* TiGeO4 [P21/c, No. 14], electron carriers: HSE06 with spin–orbit coupling Seebeck coefficient S at room temperature and doping concentration 1e+18 cm⁻³ -531 μV K⁻¹, Seebeck coefficient S at room temperature and doping concentration 1e+19 cm⁻³ -335 μV K⁻¹, Seebeck coefficient S at room temperature and doping concentration 1e+20 cm⁻³ -156 μV K⁻¹, Seebeck coefficient S at room temperature and doping concentration 1e+21 cm⁻³ -58 μV K⁻¹
* RbCu2Br3 [Cmcm, No. 63]: r2SCAN with spin–orbit coupling spin splitting of the valence band 0.00 meV, valence-band spin-splitting coefficient α 0.00 eV Å, magnitude of the conduction-band spin splitting 0.00 meV, conduction band spin splitting parameter α_c 0.00 eV Å
* PrAg2Si2 [I4/mmm, No. 139]: r2SCAN imaginary part of the interband dielectric function at 0.5 eV 20, imaginary part of the interband dielectric function at 0.75 eV 28, imaginary part of the interband dielectric function at 1 eV 24, imaginary part of the interband dielectric function at 1.25 eV 22, imaginary part of the interband dielectric function at 1.5 eV 22, imaginary part of the interband dielectric function at 2 eV 14
* amorphous 60SiO2-40SrO (mol%): r2SCAN+rVV10 (remark: a learned potential made the glass; this method failed its lab check; its conductivities tend to be low) κ_AF at 600 K 0.710 W/(m·K)
* Hg2ZnS3 [Cmc21]: an optimally tuned hybrid (PBE-based) tuned SR EXX fraction 24.9 %, spread of the Wannier function used for tuning 2.27 Å²
* Sr2PdZn [R3m, No. 160]: r2SCAN mean atomic volume 33.4 Å^3/atom
* SrFe2OS2 [Pmmn, No. 59], (021) face, S-terminated, with FeO, S and Fe beneath: r2SCAN azimuthally averaged tensile surface stress 0.1 N/m
* Ag2Ga2TeSe3 [C2, No. 5]: r2SCAN and r2SCAN+rVV10 highest linear electro-optical (Pockels) coefficient 6.27 pm/V, max. electro-optic FOM (n³r) 152 pm/V, highest n³r normalized by the relative permittivity in the field direction 13.7 pm/V
* MgTeCl6 [C2/m, No. 12]: r2SCAN+rVV10 conduction-band mass along the layers 0.69 m_0, conduction-band density-of-states effective mass 2.5 m_0, N_c at room temperature 9.9e+19 cm⁻³, energy distance from the lowest conduction band to the next 0.37 eV, valence-band hole effective mass 1.6 m_0, effective mass of holes within the layers 1.2 m_0
* Pt5HgP [P4/mmm], (001) surface: r2SCAN vacuum work function 5.44 eV
* LiAgBa2Br6 [P21/c, No. 14]: r2SCAN+rVV10 shifted to the HSE06 gap refractive index at 589 nm in a direction 19° from the a axis 1.92, refractive index at 589 nm at 52° to the c axis 1.94, index of refraction along b at a wavelength of 589 nm 1.95
* TcCo2Ga4 [P4/mmm, No. 123]: r2SCAN (remark: the magnetic order is undecided) net spin moment 0.00 μB/atom
* Sc6Bi3As2Te [C2/m, No. 12]: r2SCAN Sc 3d partial density of states at the Fermi level per eV per Sc atom 0.45, Bi 6s partial density of states at the Fermi level per eV per Bi atom 0.002, Bi 6p partial density of states at the Fermi level per eV per Bi atom 0.099, As 4s partial density of states at the Fermi level per eV per As atom 0.002, As 4p partial density of states at the Fermi level per eV per As atom 0.047, Te 5s partial density of states at the Fermi level per eV per Te atom 0.003
* Ba2ZnSe2F2 [P-4m2, No. 115]: r2SCAN maximum longitudinal piezoelectric stress coefficient 0.01 C/m2, piezoelectric coefficient d_33 maximized over crystal orientation 0.1 pC/N, max. shear d coefficient 1.0 pC/N, absolute hydrostatic piezoelectric constant d_h 0.0 pC/N, largest longitudinal piezoelectric voltage constant 0.7 mV m/N, maximum thickness-mode electromechanical coupling coefficient k_t² 0.0 %
* Ni3Pt5Si4 [I-42m, No. 121], I-42m configuration, 75% heteroatomic pairs: PBEsol+DMFT largest long-lived d-shell local moment in the paramagnetic state 0.077 μ_B, maximum short-time (τ = 0) d-shell moment 0.979 μ_B, quasiparticle mass renormalization 1.161
* Sc2HfSe4 [Cmmm]: r2SCAN C11 112 GPa, C12 26.1 GPa, C13 52.5 GPa, C22 163 GPa, C23 17.2 GPa, C33 142 GPa
* LaFe2Ge [P63/mmc]: r2SCAN DOS within ~0.2 eV of E_F 0.739 states/eV per atom, spin polarisation in the vicinity of the Fermi level -47.48 %, largest local magnetic moment (spin contribution) 2.568 μ_B
* Nb3WMo [C2/m]: r2SCAN mean atomic volume 17.0 Å^3/atom
* KGdGeS4 [P21, No. 4], 300 K: r2SCAN+rVV10 median heat-carrier speed in the least thermally conductive direction 1.1 km s⁻¹, median τ_ph (heat carriers, lowest-κ direction) 12 ps
* strontium tin oxide [Imma, No. 74]: DSH calculated maximum gap around the Fermi energy 4.548 eV, calculated energy gap between occupied and unoccupied states 4.548 eV [lab value: SrSnO3 (perovskite, Pnma): optical gap = 4.06 eV]
* MgAgAu2 [Fm-3m, No. 225]: r2SCAN D(E_F) 0.27 per eV per atom
* Na2SO4 [Fddd]: G0W0@r2SCAN calculated QP gap at the G0W0 level 9.34 eV
* baddeleyite (zirconium(IV) oxide), substitutional carbon on the oxygen site adjacent to substitutional lanthanum on the zirconium site: HSE06 (remark: the host may rearrange around C_O–La_Zr(+5); C_O–La_Zr(+5) may not be converged) (5+/3+) defect level above the top of the valence band 2.60 eV, (5+/3+) defect level below the bottom of the conduction band 2.60 eV
* Ca3ZnGe5O14 [P321, No. 150], p-type transport: r2SCAN with spin–orbit coupling (remark: The holes are so heavy that they may hop rather than move in bands, which the calculation assumes) Seebeck coefficient S at T = 600 K and doping concentration 1e+18 cm⁻³ 805 μV K⁻¹, Seebeck coefficient S at T = 600 K and doping concentration 1e+19 cm⁻³ 607 μV K⁻¹, Seebeck coefficient S at T = 600 K and doping concentration 1e+20 cm⁻³ 408 μV K⁻¹, Seebeck coefficient S at T = 600 K and doping concentration 1e+21 cm⁻³ 205 μV K⁻¹
* Na6BiF12 [P-1]: r2SCAN total spin magnetic moment with spin-orbit coupling 1.00 μB per formula unit
* V3Au [Cmmm, No. 65]: r2SCAN V 3d partial density of states at the Fermi level per eV per V atom 0.74, Au 5d partial density of states at the Fermi level per eV per Au atom 0.11
* LaAgTiO4 [P4/nmm], electrons: HSE06 with spin–orbit coupling (PF/τ)_max (300 K) 3.8 ×10¹⁰ W/(m K² s), (PF/τ)_max (600 K) 8.4 ×10¹⁰ W/(m K² s), (PF/τ)_max (900 K) 13 ×10¹⁰ W/(m K² s)
* CaAgSeCl [R-3m, No. 166], biaxial ε_∥ = -1.5%, (0001) plane: r2SCAN+D3(BJ) total energy per atom referenced to zero strain 2.464 meV per atom, average of the two in-plane principal stresses (tension taken as positive) -1.115 GPa
* SiPN3 [Cc, No. 9]: r2SCAN calculated electronic band gap E_g in the nonpolar reference state 2.60 eV
* Ca2ZrTiO6 [P21/c, No. 14]: r2SCAN conduction-band effective mass along b 1.2 m_0, electron effective mass perpendicular to the ab plane 1.2 m_0, m_e*[100] 1.3 m_0
* Ti8O2N3 [C2/m]: r2SCAN absorption cross section per particle volume (C_abs/V) for a small sphere immersed in water, 400 to 700 nm 16 μm²/μm³, absorption cross section per particle volume (C_abs/V) for a small sphere immersed in water, 700 to 1350 nm 4.4 μm²/μm³
* Rh3Si4 [Pnma, No. 62], (201) face: r2SCAN surface energy γ 1.73 J m⁻²